DFT results

Within r2SCAN+rVV10, YOF(0001) covered by TiN(001) (remark: this method failed a lab check: a work of adhesion's change between two substrates) is found to have a wetting angle of 138 deg.